According to DFT (r2SCAN), AuNiSr<sub>4</sub> (space group C2/c) has a resistivity times mean free path along worst axis of 41.2 ×10⁻¹⁶ Ω m². At the DFT (r2SCAN) level, NiMgCaH<sub>4</sub> (space group P2<sub>1</sub>3) shows a mean longitudinal polar phonon of 33 meV. At the PET-OMat-S (machine-learned potential) level, Au<sub>5</sub>CdP (space group P4/mmm) shows a shear modulus (Hill average) of 13.05 GPa, a Young's modulus (Hill average) of 37.60 GPa, an elastic constant C11 of 126.3 GPa, an elastic constant C12 of 96.49 GPa, an elastic constant C13 of 94.77 GPa and an elastic constant C33 of 132.0 GPa. According to DFT (r2SCAN), YSbTe<sub>4</sub> (space group Pm) has a spin polarisation of the current, negative for the minority spin of 0.00 %, a lowest plasma frequency of any direction of 0.15 eV, a highest plasma frequency of any direction of 5.86 eV, a resistivity times mean free path of 30.6 10⁻¹⁶ Ω m², a resistivity times mean free path, along the best axis of 20.4 10⁻¹⁶ Ω m² and a root-mean-square Fermi velocity of 12.24 10⁵ m/s. According to r2SCAN+rVV10, C<sub>12</sub>H<sub>16</sub>AuNS (space group P-1) has a mean Bader charge (N) of -1.50 e, a mean Bader charge (H) of 0.03 e, a mean Bader charge (Au) of 0.24 e, a mean Bader charge (C) of 0.09 e and a mean Bader charge (S) of -0.24 e. According to r2SCAN with HSE06 band edges, Mo vacancy in Ag6Mo10O33 (space group P-1) (site 2i at 0.18 -0.0 0.68) (remark: further charges may be stable) has a transition level above valence band (-4/-6) of 2.62 eV and a transition level below conduction band (-4/-6) of 0.50 eV. According to r2SCAN+U, a neutral vacancy on the oxygen sublattice (v<sub>O</sub>) in vanadium(IV) oxide(B) (Wyckoff position 4i (0.13, 0, 0.51), O-rich limit) has a formation energy of 3.19 eV. At the r2SCAN+rVV10 level, NiPt2Se6 (space group C2/m) (at 300 K) shows a frequency below which heat is carried in 100 nm grains (50%) of 67 cm-1 and a frequency below which heat is carried in 100 nm grains (90%) of 114 cm-1. According to DFT (r2SCAN), sodium metaborate (NaBO<sub>2</sub>) (space group R-3c) has a formation energy of -2.44 eV per atom. Experiment gives it a formation enthalpy of -977 kJ/mol (298 K). At the hybrid DFT (HSE06) level, CsGaSe<sub>2</sub>O<sub>8</sub> (space group P-3) shows a computed least direct gap of 5.45 eV and a computed band gap with spin-orbit coupling of 5.30 eV. At the r2SCAN+rVV10 level, Ra2N (space group R-3m) shows a barrier to sliding of 0.15 meV/Å² and a barrier to sliding, at the harder gap if there are two of 0.15 meV/Å². At the DFT (r2SCAN) level, Bi<sub>2</sub>Fe (space group I4/mcm) shows a largest spin moment within a sphere of 2.98 μB.